DFT (r2SCAN) run on orthorhombic lanthanum gold silicide (LaAu4Si2) [Cmmm, no. 65], Au 4f core-level photoemission, reference: gold, in space group 225 finished: EB referred to the Fermi level = 84.70 eV, core-level shift = 0.70 eV, initial-state shift = 0.70 eV, screening correction to the initial-state core-level shift = 0.00 eV
hybrid DFT (HSE06) run on RbK3Ru2O8 [P-3m1] finished: magnitude of the largest Ru magnetic moment within atomic spheres = 0.82 μ_B, magnitude of the largest O magnetic moment within atomic spheres = 0.17 μ_B
DFT (r2SCAN) run on MgAu4Ga [Cmmm] finished: mean Mg Bader volume = 5.4 Å3, mean Au Bader volume = 21.2 Å3, mean Ga Bader volume = 12.8 Å3
r²SCAN+rVV10 with HSE06 band edges run on Janus SnSeS [P3m1], Se vacancy, in the growth that favours it most finished: defect formation energy ΔHD,q (q = +2, EF = EV) = -0.59 eV, defect formation energy ΔHD,q (q = 0, EF = EV) = 1.33 eV
DFT (r2SCAN) run on tetragonal Sc-Ag-Sn compound ScAg2Sn [P4/nmm, no. 129] finished: theoretical Eg = 0.0 eV
rev-vdW-DF2 run on HgNbS2 [P63/mmc] finished: formation energy from the elements = -0.9 eV atom⁻¹
r²SCAN+rVV10 run on monoclinic C11H9ClO4 [P21, no. 4] finished: first-neighbor distance r(C–H) = 1.08 angstrom, first-neighbor distance r(C–O) = 1.22 angstrom, first-neighbor distance r(C–C) = 1.35 angstrom, first-neighbor distance r(C–Cl) = 1.73 angstrom
r²SCAN+rVV10 with HSE06 band edges run on cubic Lu2O3(110) covered by rhombohedral RbHoO2(10-14) (remark: 4f levels left out) finished: barrier height for holes going from RbHoO2 to Lu2O3 = 0.34 eV, barrier height for electrons going from Lu2O3 to RbHoO2 = -0.31 eV
DFT (r2SCAN) run on monoclinic NaLi2BO3 [P21/c, no. 14] finished: theoretical minimum direct band gap = 4.79 eV
DFT (r2SCAN) run on orthorhombic protactinium osmium silicide (Pa2OsSi2) [Immm, no. 71] finished: 400–700 nm absorption cross section per volume of a sphere in water in the small-particle limit = 14 μm²/μm³, 700–1350 nm absorption cross section per volume of a sphere in water in the small-particle limit = 4.1 μm²/μm³
DFT (r2SCAN) run on triclinic lanthanum scandium thorium oxide (La7Sc8ThO24) [P-1, no. 2] finished: volume = 13 Å3/atom
DFT (r2SCAN) run on tetragonal Sc-Ti-Ta compound ScTi2Ta [P4/mmm, no. 123] finished: CIELAB lightness = 76, a* (CIELAB colour) = 0.00, yellowness (b*) = 2, CIELAB chroma = 3